Nd2Ni3Ge2 (Pmma) | PBE | cell volume V: 258.6 Å³ | number of atoms in the cell: 14 | volume per atom: 18.47 Å³
BaB6 (Pm-3m) | PBEsol | cell volume V (Z = 1): 76.68 Å³
monoclinic In₆P₄SbAs (#5) | PET-MAD-S 1.6 (machine-learned potential) | cell volume V: 660.7 Å³ | number of formula units Z: 2
Sm2CoGa3 (Pmm2) | r²SCAN | cell volume V (6 atoms): 122.5 Å³
orthorhombic HfZr₂Pt₃Ga₃ (#38) | BEEF-vdW | cell volume V: 322.3 Å³ | number of formula units Z: 2
SnSiCo6Ge4 (P6/mmm) | r²SCAN | cell volume V: 164.9 Å³ | number of atoms in the cell: 12 | volume per atom: 13.74 Å³
cubic Sc₃PbB (#221) | r²SCAN | cell volume V: 101.9 Å³ | number of atoms in the cell: 5 | volume per atom: 20.38 Å³
monoclinic Ca₄ClF₇ (#6) | mBEEF | cell volume V (12 atoms): 193.0 Å³
Li7Rh2Ga (Imma) | PBE | cell volume V: 581.6 Å³ | number of atoms in the cell: 40
tetragonal CdPbP₂ (#122) | PBEsol+D3 | cell volume V (Z = 4): 410.6 Å³
cubic LiMgCuSn (#216) | HISS | cell volume V (Z = 4): 266.7 Å³
rhombohedral In₂GaAl₂P₅ (#160) | r²SCAN | cell volume V (hexagonal axes): 674.6 Å³ | number of formula units Z: 3
distorted inverse spinel lithium copper vanadate | HSE06+D3 | cell volume V (28 atoms): 275.2 Å³
L12 AuCu₃ (#221) | rSCAN | cell volume V: 52.23 Å³ | number of formula units Z: 1 | volume per atom: 13.06 Å³
tetragonal Fe₃AlSi₂ (#123) | mBEEF | cell volume V (6 atoms): 62.35 Å³
tetragonal Ge₂Si (#119) | PET-OMAD-S (machine-learned potential) | cell volume V: 260.4 Å³ | number of atoms in the cell: 12
rhombohedral Ba₂CrOsO₆ (#166) | r²SCAN | cell volume V (hexagonal axes): 802.8 Å³ | number of atoms in the cell: 60
monoclinic CaPb₄Te₂Se₃ (#8) | r²SCAN | cell volume V (20 atoms): 624.3 Å³ | volume per atom: 31.22 Å³
Na4UO5 (I4/m) | PBEsol | cell volume V (20 atoms): 262.5 Å³
orthorhombic Cs₂GeTe₂ (#72) | HSE06 | cell volume V: 946.7 Å³ | number of atoms in the cell: 20
orthorhombic MoWO₆ (#35) | r²SCAN | cell volume V (32 atoms): 449.1 Å³
orthorhombic CaCo₂Tc₂O₈ (#44) | r²SCAN+U | cell volume V: 325.5 Å³ | number of formula units Z: 2
orthorhombic CaInBr₃ (#63) | r²SCAN+rVV10 | cell volume V (Z = 4): 634.0 Å³
monoclinic BaPbBiTaO₆ (#8) | HSE06 (remark: doubtful: this method may have relaxed the cell to another structure than the given one) | cell volume V: 324.5 Å³ | number of formula units Z: 2 | volume per atom: 16.23 Å³
TiTaHfCo9 (P4mm) | SevenNet-0 (machine-learned potential) | cell volume V (12 atoms): 146.1 Å³
trigonal Ge₃S₂Se₄ (#164) | rVV10 | cell volume V: 203.5 Å³ | number of atoms in the cell: 9 | volume per atom: 22.61 Å³
CdHg2Zn3Se6 (Cm) | Stillinger-Weber (force field) | cell volume V: 605.0 Å³ | number of formula units Z: 2
TiRuO4 (Cmmm) | CHGNet 0.3.0 (machine-learned potential) | cell volume V: 131.6 Å³ | number of atoms in the cell: 12
monoclinic ScIn₂GaAl₂N₆ (#8) | PBEsol | cell volume V (Z = 2): 306.8 Å³
tetragonal Pd₆PTe₂ (#107) | HSE06 | cell volume V (18 atoms): 326.5 Å³
monoclinic Nb₇MoN₁₂ (#6) | r²SCAN | cell volume V (Z = 1): 198.8 Å³
monoclinic AlIn₃S₆ (#8) | r²SCAN | cell volume V: 579.7 Å³ | number of atoms in the cell: 20